DFT results

Q: What does r2SCAN give for the (1 2 0) facet of ordered MgSe$_{0.8}$S$_{0.2}$ in I$\bar{4}$, no. 82?
A: The γ$_{surf}$ is 0.56 J m-2.

Q: What does r2SCAN give for Fe$_{3}$Co in Pmma, no. 51?
A: The main component V$_{zz}$ of the EFG tensor at Co is -1.49 ×10²¹ V/m², the EFG asymmetry (Co) is 0.23, the Co quadrupolar coupling magnitude is 15.2 MHz and the frequency of the uppermost Co NQR line is 3.23 MHz.

Task: estimate the r2SCAN and r2SCAN+rVV10 result for UB$_{2}$O$_{6}$ in C2/c, no. 15.
Answer: electronic dielectric constant 3.21, ionic dielectric constant 3.67, refractive index n 1.79, n$_{max}$ − n$_{min}$ 0.192, optical reflectivity at photon energies below E$_{g}$ 0.080 and electronic polarizability 11.3 Å³ per formula unit

Task: estimate the PBEsol result for BaAl$_{2}$SnO$_{6}$ in P4/mmm, no. 123.
Answer: ΔH$_{f}$ -2.37 eV atom⁻¹

Task: estimate the r2SCAN result for Ba$_{2}$CaIr$_{3}$O$_{12}$ in C2/m, no. 12.
Answer: Ba 5d partial density of states at the Fermi level per eV per Ba atom 0.038, Ca 3d partial density of states at the Fermi level per eV per Ca atom 0.025, Ir 5d partial density of states at the Fermi level per eV per Ir atom 0.54 and O 2p partial density of states at the Fermi level per eV per O atom 0.17

Task: estimate the r2SCAN with HSE06 band edges result for a N-on-O antisite in SrWON$_{2}$ in P1, no. 1 (site 1a at 0.77 0.72 0.27, in equilibrium with the phases into which the crystal would decompose).
Answer: energy of defect formation with the Fermi level at the gap centre 0.79 eV

Q: What does r2SCAN give for Sr5Ni4Zn in C2/m?
A: The main component V$_{zz}$ of the EFG tensor at Zn is 6.89 ×10²¹ V/m², the EFG asymmetry (Zn) is 0.60, the Zn quadrupolar coupling magnitude is 20.3 MHz and the frequency of the uppermost Zn NQR line is 5.75 MHz.

Task: estimate the rev-vdW-DF2 result for Ba$_{3}$SrAu$_{4}$Sn$_{2}$ in C2, no. 5 (remark: doubtful: it includes the strain energy of another functional's geometry).
Answer: formation energy referenced to the Immm phases of Ba$_{2}$Au$_{2}$Sn and Sr$_{2}$Au$_{2}$Sn 6.018 meV/atom

Q: What does PBEsol give for CrCo$_{2}$B$_{4}$ in Immm, no. 71?
A: The compression modulus is 321 GPa.

Q: What does r2SCAN+U give for Li2MgMn3O8 in P4332?
A: The distance to the convex hull is 0.0 meV/atom and the D$_{calc}$ is 4.02 g/cm^3.

Task: estimate the r2SCAN result for A15 V$_{3}$Ir in Pm$\bar{3}$n, no. 223.
Answer: compression modulus 257 GPa

Q: What does r2SCAN give for MgPd$_{14}$In in P4/mmm, no. 123?
A: The Pd 4d partial density of states at the Fermi level per eV per Pd atom is 1.21, the In 5s partial density of states at the Fermi level per eV per In atom is 0.074 and the In 5p partial density of states at the Fermi level per eV per In atom is 0.17.

Q: What does r2SCAN give for Sr$_{2}$AlIrS$_{5}$ in P2/c, no. 13?
A: The ΔH$_{f}$ is -1.53 eV atom⁻¹.

Q: What does AMSET without the carriers' screening of phonons (r2SCAN's bands fitted to HSE06's, with spin-orbit coupling) give for Ba$_{2}$PtTe in Fm$\bar{3}$m, no. 225 (temperature: 600, bands: hse06, carriers: electrons, doping: 19)?
A: The AMSET electron drift mobility at T = 600 K is 43 cm² V⁻¹ s⁻¹, the AMSET-calculated n-type mobility at 600 K along the axis with the second-highest mobility is 43 cm² V⁻¹ s⁻¹, the relative contribution of polar optical phonons to electron scattering in the pure crystal at 600 K is 97 %, the polar optical phonon scattering rate of electrons in the pure crystal at 600 K is 197.2 per ps, the AMSET-calculated mobility at 600 K for an electron concentration of 10¹⁹ cm⁻³ is 42 cm² V⁻¹ s⁻¹ and the electrical conductivity at an electron concentration of 10¹⁹ cm⁻³ and 600 K (AMSET) is 68 S/cm.

Q: What does r2SCAN+U give for Li$_{2}$MnSnO$_{4}$ in I$\bar{4}$m2, no. 119?
A: The distance to the convex hull is 25 meV/atom, the D$_{calc}$ is 5.02 g/cm^3 and the E$_{form}$ (SOC) is -2.066 eV atom⁻¹.

Task: estimate the r2SCAN with HSE06 band edges result for interstitial Sr in SrBe$_{3}$O$_{4}$ in P$\bar{6}$2c, no. 190 (in the growth that favours it most).
Answer: energy of defect formation with the Fermi level at the gap centre 0.46 eV